Simulation summary

Task: estimate the hybrid DFT (HSE06) result for WTe₃O₁₂ (P2, No. 3).
Answer: electronic dielectric constant 3.86, RI 1.96, double refraction 0.191, optical reflectivity at photon energies below E_g 0.106 and electronic polarizability volume 24.7 Å³ per formula unit

Q: What does hybrid DFT (HSE06) give for Be2SiO4 (R-3)?
A: The electronic dielectric constant is 2.71, the RI is 1.65, the double refraction is 0.015, the optical reflectivity at photon energies below E_g is 0.060 and the electronic polarizability volume is 5.34 Å³ per formula unit.
As measured, it has a refractive index of 1.654 (phenacite, at 589 nm, single listed index) and a size of the birefringence of 0.016 (phenakite, single crystal, at 589 nm).

Task: estimate the PBE0 result for Cu₂BaO₂ (I4₁/amd, No. 141).
Answer: electronic dielectric constant 4.66, wavenumber of the lowest optical phonon at the Γ point 60 cm^-1 and highest zone-centre phonon wavenumber with the longitudinal-optical (LO) correction 640 cm^-1

Q: What does DFT (r2SCAN) give for BaSeO3 (P21/m)?
A: The electronic dielectric constant is 3.20, the ionic dielectric constant is 6.07, the RI is 1.79, the double refraction is 0.097, the optical reflectivity at photon energies below E_g is 0.080 and the electronic polarizability volume is 8.82 Å³ per formula unit.